Computed values

Compound, Space group, System, Method, Result
C1 Ca1 Sn1 Y2, No. 123, -, DFT-r2SCAN, maximum ρλ over the transport axes 112 ×10⁻¹⁶ Ω m²
N2 O1 Ti2, No. 1, -, DFT-r2SCAN, elastic constant C24 -1.1 GPa; elastic constant C25 -1.2 GPa; elastic constant C26 -2.1 GPa; elastic constant C34 0.7 GPa; elastic constant C35 0.8 GPa; elastic constant C36 -0.1 GPa
Cu3 O6 Sc1, No. 65, at T = 300 K, DFT-r2SCAN, cubic anharmonic force as a percentage of the harmonic force at classical thermal displacements 16; four-phonon scattering as a percentage of all scattering of heat-carrying phonons 11; percentage of lattice thermal conductivity from wave-like tunnelling 4
SrGa2Al4, Cmmm, -, DFT-r2SCAN, occupation n_4s per Ga atom 1.2; occupied Ga 4s band center relative to the Fermi level -6.59 eV; occupation n_4p per Ga atom 2.5; occupied Ga 4p band center relative to the Fermi level -3.20 eV; occupation n_3p per Al atom 2.1; occupied Al 3p band center relative to the Fermi level -4.24 eV